{"compound": "HfNBr bilayer", "method": "r²SCAN+rVV10", "W_sep [J/m2]": 0.265, "shear stiffness K_s [GPa/nm]": 10.0, "vertical distance between the layers' facing surface atoms [Å]": 3.26}
{"compound": "cubic BP(110)/pyrochlore La₂Zr₂O₇(110)", "method": "r²SCAN+rVV10", "ideal work of separation [J/m2]": 0.71, "minimum atom–atom distance between film and substrate [Å]": 1.42, "interface dipole barrier [eV]": 1.64}